First-principles data

| Compound | Space group | Method | Field gradient Vzz (Mn) [×10²¹ V/m²] | Field gradient's asymmetry (Mn) | Quadrupole coupling size (Mn) [MHz] | Highest NQR line (Mn) [MHz] | Field gradient Vzz (Ge) [×10²¹ V/m²] | Field gradient's asymmetry (Ge) |
|---|---|---|---|---|---|---|---|---|
| MnNi₄Ge | C2/m, No. 12 | r2SCAN meta-GGA | -2.52 | 0.96 | 20.1 | 5.36 | -1.38 | 0.42 |